Calculated properties

Cl₄O₂Tl₂Zn in C2/m by r²SCAN+rVV10 => volume of the conventional unit cell 364.3 Å³, number of atoms in the cell 18, volume per atom 20.24 Å³